Formula & Space group & Case & Functional & Remark & Result \\
\hline
Ge4PbC3 & P3m1 & - & HSE06 & - & E_form 0.89 eV per atom \\
Ag2MgF4 & Cmmm & - & r2SCAN & - & calculated energy band gap 1.82 eV \\
amorphous Ta2O5 & - & C on O's site, mean over sites & r2SCAN & the same calculation in HSE06 failed its lab check; a learned potential made the glass & (2-/0) level relative to the valence band maximum 2.58 eV; (2-/2+) level relative to the valence band maximum 2.57 eV \\
Tl2YScTe4 & P2/m & - & HSE06 & - & calculated energy band gap 0.66 eV \\
LaMn3Ga4O12 & Im-3 & - & r2SCAN+U & - & average Bader volume per La atom 15.9 Å³; average Bader volume per Mn atom 8.9 Å³; average Bader volume per Ga atom 6.8 Å³; average Bader volume per O atom 11.2 Å³ \\
PtAg3 & Pm-3m & - & r2SCAN & - & ħω_ph at 50% of cumulative ρ(77 K) 12 meV \\
hexagonal Co(0001)/α-W(111) interface & - & - & r2SCAN+rVV10 & - & work of separation 5.34 J/m^2; shortest distance across the interface 2.60 Å; contact potential difference Φ(Co) − Φ(W) 0.516 eV \\
YWB4 & Pbam & - & r2SCAN & - & crystallographic density Dx 8.25 g/cm3; ΔE vs. competing phases -44 meV/atom; E_coh 6.78 eV per atom \\
Ti4Sb2N & I4/mmm & - & r2SCAN & - & DOS at the Fermi level (SOC included) 0.66 per eV per atom \\
TiPt6Al & P4/mmm & - & r2SCAN & - & Ti 3d orbital occupancy per atom 2.7; titanium 3d band centre (filled states only, Fermi level at zero) -3.16 eV; Pt 5d orbital occupancy per atom 8.9; platinum 5d band centre (filled states only, Fermi level at zero) -3.79 eV; Al 3p orbital occupancy per atom 2.1; aluminum 3p band centre (filled states only, Fermi level at zero) -5.06 eV \\
Ag2SiS3(100) & Cmc2_1 & thickness t = 11.4 Å & PBEsol & - & conduction band minimum below the vacuum level 4.04 eV \\
Th2N2Te & I4/mmm & - & HSEsol & - & calculated energy band gap 2.30 eV \\